Simulation summary

FePd (iron palladium) in P-6m2
functional: revTPSS
remark: another spin order may be lower
magnetic moment per formula unit: 3.2 μB

CuAl2Cr3S8 in R3m
functional: r2SCAN
magnetic moment: 0.00 μB/formula unit

MnTe4 in P4/mcc
functional: r2SCAN
remark: not the ground state; doubtful: it relaxed to a cell whose proportions differ from the given one's by over 8%
total magnetic moment per formula unit: 4.29 μB

Ra2ScNpO6 in Fm-3m
functional: r2SCAN
total magnetic moment: 0.00 μB per formula unit

BaLa2MgO5 in I4/mcm
functional: r2SCAN+rVV10
magnetic moment: 0.00 μB per formula unit

UAgAl in P63/mmc
functional: WC
remark: another spin order may be lower
magnetic moment: 2.74 μB/formula unit

TaIr2Te2 in Pbam
functional: r2SCAN+rVV10
total magnetic moment per formula unit: 0.00 μB

MnHgTe2 in R3m
functional: PBEsol
remark: not the ground state
magnetic moment: 4.94 μB per formula unit